Simulation summary

When ScRhZn4 [F-43m] (uniaxial [001] strain of +2.4%, laterally clamped) is calculated with sX-LDA, the calculated band gap is 0.15 eV.

When C5H9Br3O2 [P2_1/m] is calculated with r2SCAN+rVV10, the calculated band gap is 2.72 eV.

We ran r2SCAN meta-GGA on Zr2WCo3 [R-3m] and found that its calculated band gap is 0.00 eV.

We ran DFT-LDA on NbRuFeIn [F-43m] (+3% biaxial strain in the (001) plane, other dimensions held) and found that its calculated band gap is 0.00 eV.